First-principles data

compound	symmetry	method	remark	highest zone-center phonon frequency [cm⁻¹]
ordered InAs0.8Sb0.2	R3m, no. 160	r²SCAN	without LO-TO splitting	223
Hg3ZnTe4	I-42m	PBEsol	without LO-TO splitting	173